DFT results

When Mo$_{3}$Al$_{5}$ (P4/mmm) (cell parameters taken from Nb$_{3}$Al$_{5}$) is calculated with DFT-PBE, the electronic DOS in a window of about ±0.2 eV centered on the Fermi energy is 0.926 states/eV per atom.
When ZrRuNiSi$_{2}$ (I-4m2) is calculated with DFT (LDA), the electronic DOS in a window of about ±0.2 eV centered on the Fermi energy is 0.460 states/eV per atom.
When Ti$_{2}$Li (I4/mmm) is calculated with DFT (LDA), the electronic DOS in a window of about ±0.2 eV centered on the Fermi energy is 0.813 states/eV per atom and the average electron speed at the Fermi level is 2.835 10⁵ m/s.
When Ga-I (uniaxial strain ε = -0.5% along [100]) is calculated with DFT-PBEsol, the electronic DOS in a window of about ±0.2 eV centered on the Fermi energy is 0.213 states/eV per atom, the average electron speed at the Fermi level is 7.947 10⁵ m/s, the free-carrier plasma energy averaged over all directions is 6.333 eV and the ρ$_{0λ}$ averaged over transport directions is 15.14 10⁻¹⁶ Ω m².
We ran PW91 on NaZnSb (P4/nmm) (-2% isotropic strain within the (001) plane) (remark: doubtful) and found that its electronic DOS in a window of about ±0.2 eV centered on the Fermi energy is 0.080 states/eV per atom.
When tetragonal YC$_{2}$ (+1.5% [001]/[100] shear strain) is calculated with DFT-r2SCAN, the electronic DOS in a window of about ±0.2 eV centered on the Fermi energy is 0.241 states/eV per atom, the average electron speed at the Fermi level is 9.726 10⁵ m/s, the free-carrier plasma energy averaged over all directions is 7.126 eV and the ρ$_{0λ}$ averaged over transport directions is 10.40 10⁻¹⁶ Ω m².
We ran DFT-PBEsol on TaVC$_{2}$ (P-6m2) and found that its electronic DOS in a window of about ±0.2 eV centered on the Fermi energy is 0.961 states/eV per atom, its average electron speed at the Fermi level is 2.760 10⁵ m/s, its VRH shear modulus G is 126.1 GPa, its E$_{Hill}$ is 332.0 GPa, its elastic tensor component C$_{11}$ is 499.4 GPa and its elastic tensor component C$_{12}$ is 187.8 GPa.
When TiCu$_{2}$Al (Fm-3m) is calculated with DFT-PBEsol, the electronic DOS in a window of about ±0.2 eV centered on the Fermi energy is 0.431 states/eV per atom, the average electron speed at the Fermi level is 4.873 10⁵ m/s, the VRH shear modulus G is 64.21 GPa, the E$_{Hill}$ is 168.3 GPa, the elastic tensor component C$_{11}$ is 186.5 GPa and the elastic tensor component C$_{12}$ is 129.3 GPa.
When RuIr (P-3m1) is calculated with DFT-PBEsol, the electronic DOS in a window of about ±0.2 eV centered on the Fermi energy is 0.846 states/eV per atom, the average electron speed at the Fermi level is 5.404 10⁵ m/s, the free-carrier plasma energy averaged over all directions is 7.993 eV, the in-plane Drude plasma frequency is 8.411 eV, the Drude plasma energy ħω_p along the c axis is 7.086 eV and the ρ$_{0λ}$ averaged over transport directions is 5.167 10⁻¹⁶ Ω m².
We ran DFT-PBE on TiC (Fm-3m) (on the lattice of ZrC) and found that its electronic DOS in a window of about ±0.2 eV centered on the Fermi energy is 0.183 states/eV per atom, its average electron speed at the Fermi level is 5.229 10⁵ m/s, its VRH shear modulus G is 76.58 GPa, its E$_{Hill}$ is 171.7 GPa, its elastic tensor component C$_{11}$ is 124.0 GPa and its elastic tensor component C$_{12}$ is 51.28 GPa. As measured, unstrained TiC (face centered cubic, Fm-3m) has a shear modulus of 186 GPa. As measured, unstrained TiC (fcc, Fm-3m) has a Young's modulus of 450 GPa.
We ran DFT-r2SCAN on CaCu$_{2}$Si$_{2}$ (I4/mmm) and found that its electronic DOS in a window of about ±0.2 eV centered on the Fermi energy is 0.286 states/eV per atom.
We ran DFT-PBEsol on beta-Sn (I4$_{1}$/amd) (at p = 3 GPa) and found that its electronic DOS in a window of about ±0.2 eV centered on the Fermi energy is 0.443 states/eV per atom and its average electron speed at the Fermi level is 13.30 10⁵ m/s.
When TiMoGe2Si2 (C2) is calculated with DFT-PBEsol, the electronic DOS in a window of about ±0.2 eV centered on the Fermi energy is 0.457 states/eV per atom.
When A15 Nb$_{3}$Si (Pm-3n) is calculated with DFT-PBE, the electronic DOS in a window of about ±0.2 eV centered on the Fermi energy is 1.290 states/eV per atom.
When rock-salt HfN (Fm-3m) is calculated with PBE+SOC, the electronic DOS in a window of about ±0.2 eV centered on the Fermi energy is 0.298 states/eV per atom and the average electron speed at the Fermi level is 10.79 10⁵ m/s.
When epsilon-TiH2 (I4/mmm) (+1.12% shear strain between [001] and [110]) is calculated with DFT-r2SCAN, the electronic DOS in a window of about ±0.2 eV centered on the Fermi energy is 0.321 states/eV per atom, the average electron speed at the Fermi level is 2.835 10⁵ m/s, the free-carrier plasma energy averaged over all directions is 3.200 eV, the ρ$_{0λ}$ averaged over transport directions is 16.65 10⁻¹⁶ Ω m², the strain energy per atom is 0.046 meV per atom and the shearing stress (τ) is 0.185 GPa.